Computed values

* KNbF₆ (potassium hexafluoroniobate) [Fm3̄m, no. 225]: PBE unit cell volume (32 atoms) 787.2 Å³
* Cs₂LiYCl₆ (CLYC) [I4/mmm, no. 139]: r2SCAN unit cell volume (Z = 2) 577.6 Å³, volume per atom 28.88 Å³